DFT results

1. LiZn2GaS4 (I-42m), at 5 GPa: optB88-vdW calculated Eg (direct) 2.763 eV
2. stannite Cu2ZnGeSe4, Sb atom occupying a Ge lattice site (SbGe): r2SCAN with HSE06 band edges ZPL for capture of a valence-band hole (initial charge state 0) 0.50 eV, lattice reorganization energy λ (h⁺ capture, initial q = 0) 0.19 eV, average phonon energy for hole capture in charge state 0 20 meV, lower-bound estimate of the Huang–Rhys parameter S for hole trapping in charge state 0 9.3, classical NMP hole-capture barrier (initial charge state 0) 0.13 eV, Eem (radiative h⁺ capture, initial charge 0) 0.31 eV
3. full-Heusler HfCo2Ga, -2% uniaxial strain along [111]: AM05 average DOS within approximately ±0.2 eV of the Fermi level 0.547 states/eV per atom, average Fermi velocity 3.113 10⁵ m/s, DOS spin polarization near EF 36.03 %, largest atomic spin magnetic moment 0.504 μ_B, energy relative to the unstrained structure 4.697 meV/atom, uniaxial stress (+ tensile, − compressive) -5.875 GPa
4. ZrSn2S6 (R-3): PET-MAD-S 1.6 (machine-learned potential) (remark: doubtful: it includes the strain energy of another functional's geometry) ΔHf -0.92 eV atom⁻¹
5. Na3As-type Rb3Sb: r2SCAN+rVV10 Vzz(Sb) 3.09 ×10²¹ V/m², EFG asymmetry (Sb) 0.00, modulus of the antimony nuclear quadrupole coupling e²Qq/h 40.6 MHz, Sb NQR frequency ν_NQR (highest line) 12.2 MHz
6. SrCo2Ga3 (Cmcm), Ni atom occupying a Co lattice site (NiCo), 1 in 8: optB86b-vdW average DOS within approximately ±0.4 eV of the Fermi level 0.694 states/eV per atom
7. AuCu4Zn4 (I4/mmm), Ag substituting for Zn, 1 in 12: DFT-r2SCAN (remark: doubtful) energy of substitution 0.42 eV
8. L12 PtCu3: DFT-r2SCAN Raman efficiency (strongest line) 0 ×10⁻⁹ per cm per sr, Raman efficiency summed over all modes 0 ×10⁻⁹ per cm per sr